Computed values

DFT-r2SCAN run on orthorhombic ScFeRuCP (space group Cmc2₁) finished: mean nearest-neighbour (NN) separation for ruthenium = 1.863 Å